{"formula": "MgPd3O7", "sg": "R-3", "case": "wavelength: 193", "xc": "HSE06 with independent particles", "linear absorption coefficient at a wavelength of 193 nm from HSE06 hybrid-functional bands [per μm]": 140.12, "ion-clamped IPA dielectric constant computed on HSE06 bands": 6.29, "Abbe number from the HSE06 band structure": 10.0}